Computed values

| formula | space group | theory | remark | net moment per formula unit [μB] |
|---|---|---|---|---|
| AgCeGe | P6₃mc | MVS | doubtful: the cells may be in different spin or electronic states, so their differences needn't come from the stated change; other calculations of this phase find no net moment | 1.00 |
| TaWIr3Co3 | Amm2 | LDA | - | 0.00 |